Simulation summary

Ca2MgGa3 (R-3m) by r2SCAN -> ρ(300 K) 16 μΩ·cm
Ti3Mo2Zn (P4/mmm) by PBEsol -> ρ(300 K) 34 μΩ·cm
TiTaNiAu (P4mm) by PBEsol -> ρ(300 K) 14 μΩ·cm
Sr2CuIn3 (Cm) by r2SCAN -> ρ(300 K) 59 μΩ·cm
B2 WMo by r2SCAN -> ρ(300 K) 6 μΩ·cm
δ-AuSn (P63/mmc) by PBEsol + spin-orbit coupling -> ρ(300 K) 12 μΩ·cm; vs experiment: resistivity 10 μΩ cm (nickel arsenide structure, 298 K, approximate)
VNiSi (C2/m), using the TaNiSi cell parameters by PBEsol -> ρ(300 K) 61 μΩ·cm
Y5Ga (P4/mmm) by r2SCAN -> ρ(300 K) 114 μΩ·cm
La2CdCuSi2 (P-6m2) by r2SCAN (remark: doubtful) -> ρ(300 K) 198 μΩ·cm
Ca2LaRh (Cmcm) by r2SCAN -> ρ(300 K) 63 μΩ·cm
Na (Im-3m), -2.25% biaxial strain in the (111) plane, other dimensions held by r2SCAN -> ρ(300 K) 3 μΩ·cm; vs experiment: unstrained Na (Im-3m): resistivity 4.88 μΩ cm (298 K)
Sc3P2 (Pnma) by r2SCAN -> ρ(300 K) 67 μΩ·cm